DFT results

At the PBE surface energies in the Wulff construction level, the AuZn (B2) phase at Zn richness 0.8 shows a dominant-facet area fraction of 70.6 %.